Computed values

We ran DFT-r2SCAN on orthorhombic IrPdB (space group Fdd2, no. 43) and found that its elastic stiffness constant C44 is 40.2 GPa, its elastic stiffness constant C55 is 126 GPa and its elastic stiffness constant C66 is 68.7 GPa.
We ran DFT-r2SCAN on monoclinic Mg3Pd2Au2 (space group C2/m, no. 12) and found that its elastic stiffness constant C11 is 144 GPa, its elastic stiffness constant C12 is 93.6 GPa, its elastic stiffness constant C13 is 75.3 GPa, its elastic stiffness constant C22 is 143 GPa, its elastic stiffness constant C23 is 83.7 GPa and its elastic stiffness constant C33 is 161 GPa.
We ran DFT-r2SCAN on monoclinic SrHfGeO5 (space group C2/c, no. 15) and found that its elastic stiffness constant C11 is 169 GPa, its elastic stiffness constant C12 is 67.6 GPa, its elastic stiffness constant C13 is 56.8 GPa, its elastic stiffness constant C22 is 272 GPa, its elastic stiffness constant C23 is 82.5 GPa and its elastic stiffness constant C33 is 199 GPa.
When YSc5Cu6 (space group Immm) is calculated with DFT-r2SCAN, the elastic stiffness constant C44 is 39.7 GPa, the elastic stiffness constant C55 is 36.8 GPa and the elastic stiffness constant C66 is 42.5 GPa.
We ran DFT-r2SCAN on monoclinic YRh8P2 (space group C2/m, no. 12) and found that its elastic stiffness constant C11 is 297 GPa, its elastic stiffness constant C12 is 158 GPa, its elastic stiffness constant C13 is 189 GPa, its elastic stiffness constant C22 is 308 GPa, its elastic stiffness constant C23 is 176 GPa and its elastic stiffness constant C33 is 330 GPa.
We ran DFT-r2SCAN on tetragonal MnNi2Pt (space group P4/mmm, no. 123) and found that its elastic stiffness constant C11 is 277 GPa, its elastic stiffness constant C12 is 153 GPa, its elastic stiffness constant C13 is 154 GPa, its elastic stiffness constant C33 is 277 GPa, its elastic stiffness constant C44 is 137 GPa and its elastic stiffness constant C66 is 137 GPa.
When orthorhombic Co6GaAl5 (space group Cmmm, no. 65) is calculated with DFT-r2SCAN, the elastic stiffness constant C11 is 361 GPa, the elastic stiffness constant C12 is 48.4 GPa, the elastic stiffness constant C13 is 108 GPa, the elastic stiffness constant C22 is 361 GPa, the elastic stiffness constant C23 is 108 GPa and the elastic stiffness constant C33 is 337 GPa.
We ran DFT-r2SCAN on monoclinic Na2Cd(SeO4)2·2H2O (space group P21/c, no. 14) and found that its elastic stiffness constant C44 is 13.7 GPa, its elastic stiffness constant C55 is 27.8 GPa, its elastic stiffness constant C66 is 19.2 GPa, its elastic stiffness constant C15 is -5.0 GPa, its elastic stiffness constant C25 is 2.3 GPa and its elastic stiffness constant C35 is -3.1 GPa.
We ran r²SCAN+U on Sc3CrO6 (space group R-3) and found that its elastic stiffness constant C11 is 324 GPa, its elastic stiffness constant C12 is 118 GPa, its elastic stiffness constant C13 is 145 GPa, its elastic stiffness constant C33 is 261 GPa, its elastic stiffness constant C44 is 87.2 GPa and its elastic stiffness constant C14 is -5.1 GPa.
We ran DFT-r2SCAN on monoclinic Sr5AgO6 (space group C2/m, no. 12) and found that its elastic stiffness constant C11 is 141 GPa, its elastic stiffness constant C12 is 58.6 GPa, its elastic stiffness constant C13 is 55.4 GPa, its elastic stiffness constant C22 is 163 GPa, its elastic stiffness constant C23 is 65.0 GPa and its elastic stiffness constant C33 is 157 GPa.
When orthorhombic CaPtSi2 (space group Cmcm, no. 63) is calculated with DFT-r2SCAN, the elastic stiffness constant C44 is 59.4 GPa, the elastic stiffness constant C55 is 42.7 GPa and the elastic stiffness constant C66 is 42.8 GPa.
We ran r²SCAN+rVV10 on monoclinic nickel thiocyanate (space group C2/m, no. 12) and found that its elastic stiffness constant C46 is 1.6 GPa.
When monoclinic NiIr3 (space group C2/m, no. 12) is calculated with DFT-r2SCAN, the elastic stiffness constant C11 is 623 GPa, the elastic stiffness constant C12 is 150 GPa, the elastic stiffness constant C13 is 181 GPa, the elastic stiffness constant C22 is 624 GPa, the elastic stiffness constant C23 is 212 GPa and the elastic stiffness constant C33 is 546 GPa.
When Mg4AgAu2 (space group R-3m) is calculated with DFT-r2SCAN, the elastic stiffness constant C11 is 122 GPa, the elastic stiffness constant C12 is 56.0 GPa, the elastic stiffness constant C13 is 41.7 GPa, the elastic stiffness constant C33 is 121 GPa, the elastic stiffness constant C44 is 32.9 GPa and the elastic stiffness constant C14 is -4.1 GPa.
We ran r²SCAN+U on Cu2GaCrO4 (space group P-3m1) and found that its elastic stiffness constant C11 is 250 GPa, its elastic stiffness constant C12 is 86.7 GPa, its elastic stiffness constant C13 is 121 GPa, its elastic stiffness constant C33 is 505 GPa, its elastic stiffness constant C44 is 32.3 GPa and its elastic stiffness constant C14 is 3.3 GPa.
When orthorhombic Nb2Pd3Se8 (space group Pbam, no. 55) is calculated with DFT-r2SCAN, the elastic stiffness constant C11 is 28.0 GPa, the elastic stiffness constant C12 is 13.0 GPa, the elastic stiffness constant C13 is 9.4 GPa, the elastic stiffness constant C22 is 44.9 GPa, the elastic stiffness constant C23 is 11.9 GPa and the elastic stiffness constant C33 is 115 GPa.
When trigonal Sc2Au3Al (space group P-3m1, no. 164) is calculated with DFT-r2SCAN, the elastic stiffness constant C11 is 171 GPa, the elastic stiffness constant C12 is 104 GPa, the elastic stiffness constant C13 is 87.7 GPa, the elastic stiffness constant C33 is 178 GPa, the elastic stiffness constant C44 is 17.4 GPa and the elastic stiffness constant C14 is 5.2 GPa.
We ran r²SCAN+rVV10 on monoclinic Ba3Bi (space group P21/m, no. 11) and found that its elastic stiffness constant C11 is 26.7 GPa, its elastic stiffness constant C12 is 2.0 GPa, its elastic stiffness constant C13 is 7.7 GPa, its elastic stiffness constant C22 is 36.5 GPa, its elastic stiffness constant C23 is 14.1 GPa and its elastic stiffness constant C33 is 24.1 GPa.
When monoclinic VN2F4 (space group P2/m, no. 10) is calculated with r²SCAN+U+rVV10, the elastic stiffness constant C44 is 3.3 GPa, the elastic stiffness constant C55 is 1.6 GPa, the elastic stiffness constant C66 is 6.7 GPa, the elastic stiffness constant C15 is 0.1 GPa, the elastic stiffness constant C25 is -0.2 GPa and the elastic stiffness constant C35 is 0.3 GPa.
We ran DFT-r2SCAN on tetragonal Ti2WZn (space group P4/mmm, no. 123) and found that its elastic stiffness constant C11 is 229 GPa, its elastic stiffness constant C12 is 136 GPa, its elastic stiffness constant C13 is 104 GPa, its elastic stiffness constant C33 is 192 GPa, its elastic stiffness constant C44 is 55.4 GPa and its elastic stiffness constant C66 is 83.8 GPa.
We ran r²SCAN+rVV10 on tetragonal InSn2Te4 (space group I-42d, no. 122) and found that its elastic stiffness constant C11 is 67.6 GPa, its elastic stiffness constant C12 is 9.5 GPa, its elastic stiffness constant C13 is 16.7 GPa, its elastic stiffness constant C33 is 43.0 GPa, its elastic stiffness constant C44 is 13.0 GPa and its elastic stiffness constant C66 is 19.8 GPa.
When α-VO(TeO3) (space group P21/c, no. 14) is calculated with r²SCAN+U, the elastic stiffness constant C11 is 114 GPa, the elastic stiffness constant C12 is 35.4 GPa, the elastic stiffness constant C13 is 51.6 GPa, the elastic stiffness constant C22 is 118 GPa, the elastic stiffness constant C23 is 58.1 GPa and the elastic stiffness constant C33 is 226 GPa.
We ran DFT-r2SCAN on V2O3(SO4)2 (space group P21/c) and found that its elastic stiffness constant C46 is 14.4 GPa.
When HfNi4Pt (space group F-43m) is calculated with DFT-r2SCAN, the elastic stiffness constant C11 is 358 GPa, the elastic stiffness constant C12 is 159 GPa and the elastic stiffness constant C44 is 114 GPa.
When C4H13NO6P2Zn (space group P-1) is calculated with r²SCAN+rVV10, the elastic stiffness constant C24 is -19.2 GPa, the elastic stiffness constant C25 is 4.1 GPa, the elastic stiffness constant C26 is 4.3 GPa, the elastic stiffness constant C34 is -10.5 GPa, the elastic stiffness constant C35 is 2.3 GPa and the elastic stiffness constant C36 is 7.0 GPa.
When rhombohedral Sr2Pd6Si (space group R-3m, no. 166) is calculated with DFT-r2SCAN, the elastic stiffness constant C11 is 154 GPa, the elastic stiffness constant C12 is 73.6 GPa, the elastic stiffness constant C13 is 93.9 GPa, the elastic stiffness constant C33 is 134 GPa, the elastic stiffness constant C44 is 30.2 GPa and the elastic stiffness constant C14 is 0.1 GPa.
When NbAuZn (space group I4mm) is calculated with DFT-r2SCAN, the elastic stiffness constant C11 is 245 GPa, the elastic stiffness constant C12 is 119 GPa, the elastic stiffness constant C13 is 132 GPa, the elastic stiffness constant C33 is 205 GPa, the elastic stiffness constant C44 is 98.4 GPa and the elastic stiffness constant C66 is 49.9 GPa.
We ran DFT-r2SCAN on orthorhombic Y7Ga3N2 (space group Cmmm, no. 65) (remark: elastically unstable) and found that its elastic stiffness constant C44 is -3.6 GPa, its elastic stiffness constant C55 is 59.7 GPa and its elastic stiffness constant C66 is 46.4 GPa.
When monoclinic Cu2InTeS2 (space group Cc, no. 9) is calculated with DFT-r2SCAN, the elastic stiffness constant C11 is 107 GPa, the elastic stiffness constant C12 is 51.9 GPa, the elastic stiffness constant C13 is 49.1 GPa, the elastic stiffness constant C22 is 108 GPa, the elastic stiffness constant C23 is 43.8 GPa and the elastic stiffness constant C33 is 109 GPa.
When ZrAu2Zn6 (space group C2/m) is calculated with DFT-r2SCAN, the elastic stiffness constant C44 is 25.5 GPa, the elastic stiffness constant C55 is 46.8 GPa, the elastic stiffness constant C66 is 43.8 GPa, the elastic stiffness constant C15 is 30.6 GPa and the elastic stiffness constant C35 is -19.3 GPa.
When tetragonal La2Ru3RhGe4 (space group P-4m2, no. 115) is calculated with DFT-r2SCAN, the elastic stiffness constant C11 is 229 GPa, the elastic stiffness constant C12 is 102 GPa, the elastic stiffness constant C13 is 75.7 GPa, the elastic stiffness constant C33 is 168 GPa, the elastic stiffness constant C44 is 67.7 GPa and the elastic stiffness constant C66 is 94.6 GPa.
We ran r²SCAN+rVV10 on triclinic C6H5NO7PbS (space group P-1, no. 2) and found that its elastic stiffness constant C44 is 11.5 GPa, its elastic stiffness constant C55 is 11.1 GPa, its elastic stiffness constant C66 is 11.2 GPa, its elastic stiffness constant C14 is -0.9 GPa, its elastic stiffness constant C15 is 7.9 GPa and its elastic stiffness constant C16 is 1.0 GPa.